First-principles data

Q: What does DFT-HSE06 give for interstitial Ni in amorphous InGaZnO4 (mean over sites) (remark: this method failed its lab check; a learned potential made the glass)?
A: The Hubbard correlation energy U_eff of the center with charge +2 is 2.03 eV.

Task: estimate the r2SCAN with HSE06 band edges result for $\mathrm{Mo_{Si}}$ in sinoite (disilicon dinitride oxide) (under the most favorable growth conditions for the defect) (remark: further charges may be stable).
Answer: E$_{form}$ at the VBM (q = -4) 26.64 eV

Q: What does PBEsol+DMFT give for RuCo$_2$Ni$_2$RhAl$_6$ (Pmm2)?
A: The largest persistent d-electron local moment in the paramagnet is 0.314 Bohr magnetons, the maximum instantaneous local moment of a d shell is 1.348 Bohr magnetons and the m*/m$_{band}$ is 1.385.

Task: estimate the r2SCAN+rVV10 with HSE06 band edges result for a tetragonal MoSi$_2$(001) contact on cubic KCl(100) (remark: this method failed a lab check: a barrier's change between two metals on one substrate).
Answer: n-type barrier height 3.72 eV and p-type barrier height 2.88 eV

Q: What does r2SCAN+U give for MgNi$_4$O$_8$ (R$\bar{3}$m)?
A: The valence-band separation E$_{v1}$ − E$_{v2}$ within the VBM spin channel is 0.00 eV.

Task: estimate the r2SCAN+rVV10 result for Nb2OTe4Cl10 (P-1).
Answer: electron DOS mass m$_{de}$ 1.6 m_e, effective density of states in the conduction band at 300 K 5.2e+19 cm⁻³, splitting between the lowest and second-lowest conduction bands 0.61 eV, effective mass (holes) 2.8 m_e, valence band DOS mass 4.3 m_e and effective density of states in the valence band at 300 K 2.2e+20 cm⁻³

Task: estimate the DFT-r2SCAN result for CoNi$_2$Al$_3$ (P$\bar{3}$m1).
Answer: volume 12 A^3/atom

Task: estimate the DFT-r2SCAN result for the CaGe/Ge(111) interface.
Answer: interfacial energy σ 0.647 J/m^2

Q: What does Stillinger-Weber (force field) give for 6H-ZnS (P63mc) (-3% uniaxial strain along [11-20])?
A: The E$_{strain}$ is 4.879 meV atom⁻¹ and the uniaxial stress σ (positive in tension) is -3.093 GPa.

Task: estimate the HSE06 + spin-orbit coupling result for mobile holes (h⁺) in RbLuSe$_2$ (R$\bar{3}$m).
Answer: thermoelectric power (TEP) at 600 K with doping of 1e+18 per cubic centimetre 538 μV/K, thermoelectric power (TEP) at 600 K with doping of 1e+19 per cubic centimetre 342 μV/K, thermoelectric power (TEP) at 600 K with doping of 1e+20 per cubic centimetre 164 μV/K and thermoelectric power (TEP) at 600 K with doping of 1e+21 per cubic centimetre 60 μV/K

Q: What does HISS give for the gallium monoxide(010) surface (Immm) (6.0 Å thick film)?
A: The surface electron affinity (EA) is 2.4 eV.

Q: What does r2SCAN+rVV10 give for a hexagonal Na$_3$P(10$\bar{1}$1)/rhombohedral MgCN$_2$(01$\bar{1}$2) junction?
A: The work of separation W$_{sep}$ is 0.392 J/m^2, the shortest interatomic distance across the interface is 2.44 angstrom and the interface dipole potential is -0.667 eV.

Q: What does DFT-r2SCAN give for AgCu2VO4 (C2/c)?
A: The formation energy is -1.4 eV/atom.

Task: estimate the r2SCAN+SOC result for Hf2Ti3Pt (R-3m).
Answer: volume 18 A^3/atom

Task: estimate the DFT-r2SCAN result for TbRhSn (P$\bar{6}$2m).
Answer: wavelength of the reflectance dip 690 nm and reflectance at the dip minimum 45 %

Task: estimate the DFT-r2SCAN result for TiMnCoGe (F-43m) (remark: signs depend on the cell's orientation).
Answer: piezoelectric modulus e$_{14}$ -0.69 C/m2

Q: What does DFT-r2SCAN give for FeCo$_4$As$_4$ (I4/m)?
A: The mass density is 7.38 g cm⁻³, the E$_{hull}$ (compound itself excluded from the hull) is 136 meV atom⁻¹, the crystal binding energy relative to isolated atoms is 3.99 eV/atom and the electronic density of states at the Fermi level N(E$_F$) is 0.15 per eV per atom.

Q: What does r2SCAN, intrinsic part, bands filled at 300 K give for SbTeSe$_3$ (P$\bar{1}$)?
A: The σ$_{SH}$ (r2SCAN, spin ∥ spin current) is 4 ħ/e S/cm and the σ$_{SH}$ (r2SCAN) is 1 ħ/e S/cm.

Task: estimate the DFT-r2SCAN result for AgZn$_4$Al (F$\bar{4}$3m).
Answer: plasma frequency 6.69 eV, root mean square (RMS) electron velocity on the Fermi surface 11.0 ×10⁵ m/s and resistivity–mean free path product (ρλ) 12.6 ×10⁻¹⁶ Ω m²

Q: What does r2SCAN + spin-orbit coupling give for Ag8Te3Se (P1) (remark: The undoped crystal's own electrons and holes change the coefficient by 10 μV/K or more up to 10¹⁹ per cm³ at 600 K and up to 10²⁰ at 900 K, and the second set's often at heavier doping and lower temperature too. Those values, of which some even have their sign reversed, hang on the gap, and on giving electrons and holes the same relaxation time. r2SCAN usually makes a gap too narrow. HSE06 gives these bands a gap of 0.56 eV)?
A: The intrinsic Seebeck coefficient at 300 K is -267 μV/K, the intrinsic Seebeck coefficient at 600 K is -148 μV/K and the intrinsic Seebeck coefficient at 900 K is -114 μV/K.

As measured, NaO2 (cubic, Fm-3m) has a density of 2.21 g/cm³ (calculated from lattice constants, X-ray).
Q: What does DFT-r2SCAN give for sodium superoxide (Pbca)?
A: The shear modulus G is 15.9 GPa, the Young modulus is 41.7 GPa, the Poisson ratio is 0.31, the mass density is 2.39 g cm⁻³, the bulk modulus is 36.3 GPa and the Ranganathan–Ostoja-Starzewski anisotropy index is 0.77.

Q: What does HSE06 + spin-orbit coupling give for holes in Cs2YbCl4 (I4/mmm) (remark: The holes are so heavy that they may hop rather than move in bands, which the calculation assumes)?
A: The thermoelectric power (TEP) at 300 K with doping of 1e+18 per cubic centimetre is 810 μV/K, the thermoelectric power (TEP) at 300 K with doping of 1e+19 per cubic centimetre is 612 μV/K, the thermoelectric power (TEP) at 300 K with doping of 1e+20 per cubic centimetre is 414 μV/K and the thermoelectric power (TEP) at 300 K with doping of 1e+21 per cubic centimetre is 220 μV/K.

Task: estimate the DFT-r2SCAN result for Na$_2$RaSn (Pmmn).
Answer: plasmonic FOM (−Re ε/Im ε) at 633 nm 0.01, α$_s$ (opaque sample) 51 %, visible light transmission (VLT) through a 10 nm film 29 %, spectral width of the hyperbolic regime 0.00 eV and mean ε2 over 800–2500 nm (interband only, no Drude term) 10

Q: What does r2SCAN+rVV10 with HSE06 band edges give for orthorhombic BaCu$_2$Se$_2$(001) covered by SiC(110) (F$\bar{4}$3m)?
A: The valence band discontinuity ΔE$_v$ (positive if higher in SiC) is -0.77 eV and the conduction band discontinuity ΔE$_c$ (positive if higher in SiC) is -0.24 eV.

Q: What does DFT-r2SCAN give for LiInNb3Cl9 (P-1)?
A: The Bader partial charge averaged over Li sites is 0.91 e, the Bader partial charge averaged over In sites is 0.85 e, the Bader partial charge averaged over Nb sites is 1.39 e and the Bader partial charge averaged over Cl sites is -0.66 e.

Q: What does r2SCAN+rVV10 shifted to the HSE06 gap give for SrPb$_3$Se$_4$ (I4/mmm)?
A: The theoretical offset of the absorption onset above the band gap is 0.19 eV, the absorption threshold for vertical transitions at α = 10 μm⁻¹ is 2.01 eV, the direct optical absorption coefficient α at λ = 589 nm is 14 per μm and the η$_{max}$ of an ideal 0.5 μm thick solar cell (direct transitions only) is 27.5 %.

Q: What does r2SCAN+rVV10 give for LaYP$_2$ (R$\bar{3}$m)?
A: The bulk modulus K is 84 GPa.

Q: What does r2SCAN+rVV10 give for Fe(110) on Mo2C(101) (ζ-Fe2N structure)?
A: The interlayer distance at the interface is 1.52 angstrom.

Q: What does G₀W₀@r2SCAN give for HgCdBr4 (R-3m)?
A: The theoretical difference between the direct and fundamental G0W0 band gaps without excitonic effects is 0.00 eV.

Task: estimate the r2SCAN+rVV10 result for Na$_3$Ac$_2$BiS$_6$ (C2/m).
Answer: electric field gradient V$_{zz}$ at Bi -2.36 ×10²¹ V/m², Bi quadrupolar asymmetry parameter η$_Q$ 0.27, absolute value of the nuclear quadrupole coupling constant of bismuth 24.1 MHz, Bi NQR frequency ν$_{NQR}$ (highest line) 3.99 MHz, electric field gradient V$_{zz}$ at Ac 10.6 ×10²¹ V/m² and Ac quadrupolar asymmetry parameter η$_Q$ 0.13

Task: estimate the DFT-r2SCAN result for LaMg$_8$Zn$_4$ (I4/mmm).
Answer: Drude plasma energy 4.5 eV, RMS Fermi speed 0.75 ×10⁶ m/s, logarithmic moment ω$_{ln}$ of the Eliashberg function 14 meV, Allen–Dynes root-mean-square phonon frequency ω$_2$ 19 meV, product λ⟨ω²⟩ of electron-phonon coupling strength and mean-square phonon energy 88 meV² and phonon energy at 50% of the integrated e-ph coupling strength λ 13 meV

Task: estimate the r2SCAN+rVV10 result for SbAsP2 (Cm).
Answer: energy above hull (E$_{hull}$) 69 meV atom⁻¹, crystal binding energy relative to isolated atoms 3.17 eV/atom, mass density 4.61 g cm⁻³ and formation energy with SOC 0.066 eV/atom